K2NiF4-type Ca2O4Si, Sb_Ca, 1 out of 10 by r2SCAN → lattice parameter a 3.586 Å, lattice constant c 11.71 Å, mean distance between the dopant and its 9 nearest neighbours 2.621 Å, relative change in mean atomic volume 1.744 %